First-principles data

At the r2SCAN level, BaZn2F7 in P21/c shows a calculated Eg of 0.00 eV.